DFT results

* Ni₂Co₃Zr (P6/mmm): PBE volume of the unit cell 77.40 Å³, number of formula units Z 1
* CdMg₃Ca₂ (P6₃/mmc): r2SCAN unit cell volume 323.0 Å³, number of atoms in the cell 12
* Pb₃Li₂Se₄ (C2/m): r²SCAN+rVV10 cell volume 450.4 Å³, number of atoms in the cell 18
* Ag₂Cs₂GeS₄ (P2/c): r2SCAN conventional cell volume 538.4 Å³, number of formula units Z 2
* RuTiO₄ (Cmmm): PBEsol cell volume (Z = 2) 125.3 Å³
* MgZr3 (Pm-3m): MACE-MPA-0 (machine-learned potential) volume of the unit cell (4 atoms) 88.77 Å³
* CS₂ (C2/c): r²SCAN+D3(BJ) unit-cell volume (Z = 4) 317.6 Å³
* Cd₂CaN (P4/nmm): PBE volume of the unit cell 153.0 Å³, number of atoms in the cell 8, volume per atom 19.13 Å³
* Zn₂SeTe (R3m): LDA unit cell volume (hexagonal axes) 294.7 Å³, number of atoms in the cell 12, volume per atom 24.56 Å³
* Sn₄N₄At₃Br (Fmm2): r²SCAN+D3(BJ) volume of the conventional unit cell 1172 Å³, number of formula units Z 4
* Al₄In₄NAs₇ (R3m): PET-OMat-S (machine-learned potential) unit-cell volume (hexagonal axes) 1184 Å³, number of atoms in the cell 48, volume per atom 24.66 Å³
* Zr₂B₂N (P6̄m2): r2SCAN volume of the conventional unit cell 110.0 Å³, number of atoms in the cell 10
* Ta₂ZrHfGe₂ (I4mm): r2SCAN unit-cell volume 221.0 Å³, number of formula units Z 2
* Hg₃IBr₅ (Cmc2₁): r²SCAN+rVV10 volume of the unit cell 1186 Å³, number of formula units Z 4, volume per atom 32.94 Å³
* Bi₂As₃P₃S₁₂ (Pm): r²SCAN+D3(BJ) unit cell volume 446.3 Å³, number of formula units Z 1, volume per atom 22.31 Å³
* LiSrBeO₄B (P31c): r2SCAN cell volume V 173.3 Å³, number of atoms in the cell 16
* SnHfBa₂O₆ (Fm3̄m): PBE volume of the conventional unit cell (Z = 4) 587.6 Å³
* Co₅ZrSi₃ (P6₃/m): r2SCAN cell volume 648.5 Å³, number of formula units Z 6
* TaCu₃Te₃Se (R3m): PBEsol unit cell volume (hexagonal axes, Z = 3) 584.7 Å³
* Ca₂MgC₃O₉ (P3̄c1): r²SCAN+rVV10 volume of the conventional unit cell 330.3 Å³, number of formula units Z 2, volume per atom 11.01 Å³
* SnCoSc (Pnma): r2SCAN unit cell volume (Z = 4) 222.5 Å³, volume per atom 18.54 Å³
* Rh₂Ca₃H (C2/c): r2SCAN conventional cell volume 477.4 Å³, number of formula units Z 4, volume per atom 19.89 Å³
* NbSI₂ (C2): r²SCAN+D3(BJ) cell volume V 503.5 Å³, number of atoms in the cell 16
* Au₂Rb₂SeS (Amm2): PBEsol volume of the unit cell 368.1 Å³, number of atoms in the cell 12